Calculated properties

RbTlO in R3m
functional: HSE06
K0: 25 GPa

Y8ZnTe4Se3 in R-3m
functional: r2SCAN+rVV10
K0: 69 GPa

HfSbSc in P4/nmm, No. 129
functional: PET-OMAD-S (machine-learned potential)
K0: 89 GPa

Ir₂Si in Pnma, No. 62
functional: r2SCAN
K0: 303 GPa

ordered Ta₅Se₀.₅S₁.₅ in P4mm, No. 99
functional: r2SCAN+rVV10
K0: 107 GPa

Fe4Co4SiGe3 in P-1
functional: PET-OMat-S (machine-learned potential)
K0: 157 GPa

Cr₂O₆V in P4₂/mnm, No. 136
functional: r2SCAN
K0: 243 GPa

Pr₅Sn₃ in I4/mcm, No. 140
functional: r2SCAN
K0: 52 GPa

BiInO₆W in P3̄1c, No. 163
functional: r2SCAN
K0: 138 GPa

Al₉Fe₃La in C2/m, No. 12
functional: r2SCAN
K0: 105 GPa

MnS in R3̄m, No. 166
functional: r2SCAN+rVV10
K0: 33 GPa
measured: MnS (alabandite, Fm-3m): bulk modulus = 81 GPa (isothermal, static compression)

Nb₈TaW in P1̄, No. 2
functional: MACE-MPA-0 (machine-learned potential)
K0: 188 GPa